Calculated properties

formula & symmetry & theory & unit cell volume [Å³] & number of formula units Z \\
\hline
Y3Sc2SiTe5 & C2/m & PET-OMat-S (machine-learned potential) & 651.9 & 2 \\